{"compound": "orthorhombic Ge4Nb3Sc2", "space_group": "Pnma", "system": "(100) face, top layer 2 Sc, then Ge", "method": "r2SCAN", "surface energy σ [J/m^2]": 2.00}
{"compound": "orthorhombic BaCdS2", "space_group": "Pnma", "system": "(001) face, 6.9 Å thin film", "method": "PBEsol", "surface energy σ [J/m^2]": 0.48}
{"compound": "hexagonal Cr3N", "space_group": "P6_322", "system": "(11-21) face, NM calculation", "method": "PBEsol", "surface energy σ [J/m^2]": 2.79}
{"compound": "hexagonal BLaNi4", "space_group": "P6/mmm", "system": "(11-23) face, NM calculation", "method": "r2SCAN+rVV10", "surface energy σ [J/m^2]": 2.05}
{"compound": "Ti4C3Bi", "space_group": "R-3m", "system": "(11-20) surface, 6.3 Å film", "method": "r2SCAN", "surface energy σ [J/m^2]": 2.28}
{"compound": "rhombohedral LuMoO12P3", "space_group": "R3c", "system": "(11-20) face", "method": "r2SCAN", "surface energy σ [J/m^2]": 0.71}
{"compound": "Hf2AlC MAX phase", "space_group": "P63/mmc", "system": "(0001) surface", "method": "r2SCAN", "surface energy σ [J/m^2]": 2.07}
{"compound": "AcWN3", "space_group": "R3c", "system": "(10-14) surface", "method": "r2SCAN+rVV10", "surface energy σ [J/m^2]": 1.87}
{"compound": "PbSnSSe", "space_group": "R-3m", "system": "(10-10) surface, 3.6 Å film", "method": "HSE06", "remark": "doubtful: it includes the strain energy of another functional's geometry", "surface energy σ [J/m^2]": 0.35}
{"compound": "tetragonal HfTe4", "space_group": "P4/mcc", "system": "(210) face", "method": "r2SCAN", "surface energy σ [J/m^2]": 0.24}
{"compound": "rhombohedral F3HgNa", "space_group": "R3c", "system": "(11-20) face, 11.7 Å thin film", "method": "MS0", "remark": "doubtful: it includes the strain energy of another functional's geometry", "surface energy σ [J/m^2]": 0.31}
{"compound": "monoclinic AgGe2SbTe4", "space_group": "Pm", "system": "(001) face", "method": "r2SCAN", "surface energy σ [J/m^2]": 0.24}
{"compound": "tetragonal Bi2CsZn2", "space_group": "I4/mmm", "system": "(105) face", "method": "r2SCAN", "surface energy σ [J/m^2]": 0.29}
{"compound": "rhombohedral Se4Sn3Sr", "space_group": "R-3m", "system": "(01-18) face", "method": "r2SCAN", "surface energy σ [J/m^2]": 0.11}
{"compound": "monoclinic Fe5Nb4Ni2Si", "space_group": "C2/m", "system": "(20-1) face", "method": "r2SCAN", "surface energy σ [J/m^2]": 2.64}
{"compound": "orthorhombic NiP2Ta", "space_group": "Pnma", "system": "(001) face, NM calculation", "method": "r2SCAN", "surface energy σ [J/m^2]": 1.52}
{"compound": "orthorhombic Mo2S6Si", "space_group": "Aem2", "system": "(160) face", "method": "r2SCAN+rVV10", "surface energy σ [J/m^2]": 0.53}
{"compound": "hexagonal BCa3O3Sb", "space_group": "P6_3/mmc", "system": "(0001) face", "method": "r2SCAN", "remark": "may be polar", "surface energy σ [J/m^2]": 1.15}
{"compound": "tetragonal actinium oxychloride", "space_group": "P4/nmm", "system": "(100) face, 10.5 Å thin film", "method": "SCAN", "remark": "doubtful: it includes the strain energy of another functional's geometry", "surface energy σ [J/m^2]": 0.81}
{"compound": "cubic Er3InN", "space_group": "Pm-3m", "system": "(210) face", "method": "PBEsol", "surface energy σ [J/m^2]": 1.64}
{"compound": "tetragonal Cu4KSe3", "space_group": "P4/mmm", "system": "(001) face", "method": "r2SCAN", "surface energy σ [J/m^2]": 0.33}
{"compound": "orthorhombic CsCuTe3Th", "space_group": "Cmcm", "system": "(130) face", "method": "r2SCAN+rVV10", "surface energy σ [J/m^2]": 0.42}
{"compound": "monoclinic HgO4PdZn2", "space_group": "P2/m", "system": "(001) face", "method": "r2SCAN", "surface energy σ [J/m^2]": 0.26}
{"compound": "monoclinic Bi2Se6Te", "space_group": "C2/m", "system": "(001) face", "method": "r2SCAN+D4", "surface energy σ [J/m^2]": 0.16}
{"compound": "monoclinic K2Na3P3Si", "space_group": "P2_1/c", "system": "(101) face", "method": "r2SCAN", "surface energy σ [J/m^2]": 0.33}
{"compound": "tetragonal Hf2Sb3Sn", "space_group": "P-4m2", "system": "(110) face", "method": "r2SCAN+rVV10", "surface energy σ [J/m^2]": 1.02}
{"compound": "tetragonal LaNRh2Si2", "space_group": "I4/mmm", "system": "(101) face, top layer a half-occupied layer of La, then Rh", "method": "r2SCAN", "surface energy σ [J/m^2]": 1.76}
{"compound": "hexagonal RhScTe", "space_group": "P6_3mc", "system": "(10-10) face", "method": "r2SCAN", "surface energy σ [J/m^2]": 0.94}
{"compound": "tetragonal GeZr2", "space_group": "I4/mcm", "system": "(312) face", "method": "LDA", "surface energy σ [J/m^2]": 2.18}
{"compound": "Ni3CdZn4", "space_group": "I-42m", "system": "(103) surface, no spin", "method": "r2SCAN+rVV10", "surface energy σ [J/m^2]": 0.26}
{"compound": "tetragonal CdMg3O4", "space_group": "I4/mmm", "system": "(001) face", "method": "r2SCAN", "surface energy σ [J/m^2]": 0.95}
{"compound": "LaRu2Al2B", "space_group": "P4/mmm", "system": "(001) surface, ending in half a plane of La over Al", "method": "r2SCAN", "surface energy σ [J/m^2]": 1.54}